MgCd3O4 (P-43m), interstitial H by the study of a defect in HSE06 (with r²SCAN's lattice and size correction) => H⁺ interstitial formation energy at the valence band edge with respect to gas-phase H2 (HSE06 hybrid functional) -1.50 eV